| Crystal | Symmetry | Case | Theory | Remark | Result |
|---|---|---|---|---|---|
| LiYGe2Se4 | Cm | - | DFT (r2SCAN) | - | magnetization M 0.00 Bohr magnetons per atom |
| Hf2AuAl3 | R-3m | - | DFT (r2SCAN) | - | C11 262 GPa; C12 69.9 GPa; C13 82.3 GPa; C33 284 GPa; C44 93.7 GPa; C14 -3.8 GPa |
| Ba2Sr2Ag | P4/mmm, No. 123 | in the Ba2Sr2Cu lattice | DFT (r2SCAN) | - | ρλ figure of merit for c-axis transport 28.76 10⁻¹⁶ Ω m² |
| amorphous Fe78B14Hf8 alloy | - | - | DFT (r2SCAN) | a learned potential made the glass | gravimetric density 8.402 g/cc; mean coordination number (MCN) 12.205; mean bond length ⟨d⟩ 2.549 angstrom; E_form 0.026 eV per atom |